Simulation summary

Task: estimate the DFT (r2SCAN) result for Si$_{6}$CGe$_{5}$ [C2].
Answer: cell volume (24 atoms) 455.3 Å³ and volume per atom 18.97 Å³

Q: What does PBE+D3(BJ) give for NbMoSe$_{4}$ [P-6m2]?
A: The cell volume is 122.3 Å³ and the number of formula units Z is 1.

Task: estimate the PBEsol+D3(BJ) result for AgAlO2 [Pna21].
Answer: cell volume 196.4 Å³ and number of formula units Z 4

Q: What does DFT-PBE give for Mn$_{2}$NiMgF$_{8}$ [Immm]?
A: The cell volume (Z = 2) is 299.0 Å³.

Q: What does DFT-PBEsol give for WMoO$_{6}$ [P-1]?
A: The cell volume is 215.4 Å³, the number of formula units Z is 2 and the volume per atom is 13.46 Å³.

Task: estimate the DFT (LDA) result for titanium (Ti) [Im-3m].
Answer: cell volume 32.06 Å³ and number of atoms in the cell 2

Task: estimate the DFT (r2SCAN) result for Al$_{12}$Pt [Cmmm].
Answer: cell volume 425.1 Å³ and number of formula units Z 2

Task: estimate the PET-OMAD-S (machine-learned potential) result for SnW$_{6}$V$_{2}$ [Immm].
Answer: cell volume (Z = 2) 280.6 Å³

Task: estimate the DFT-PBEsol result for SrSnTi2O6 [P4/mmm].
Answer: cell volume 118.8 Å³ and number of atoms in the cell 10

Task: estimate the DFT (r2SCAN) result for Zr$_{2}$NS [P6$_{3}$/mmc].
Answer: cell volume 120.0 Å³ and number of atoms in the cell 8

Task: estimate the DFT (r2SCAN) result for TaNbTeSe7 [P1].
Answer: cell volume 238.1 Å³ and number of formula units Z 1

Q: What does DFT (LDA) give for Cs$_{6}$O$_{2}$ICl [P-6m2]?
A: The cell volume is 344.7 Å³ and the number of atoms in the cell is 10.